First-principles data

Crystal & Symmetry & Case & Method & Magnetic-ion contribution to the states at the poorer edge of the DMFT gap (0 if there is no gap or a wide band sets it) [%] \\
\hline
IrReTi2 & Fm-3m, No. 225 & double counting: fixed, bands: r2scan, kelvin: 600 & r2SCAN+DMFT at 600 K with a fixed double counting & 0.00 \\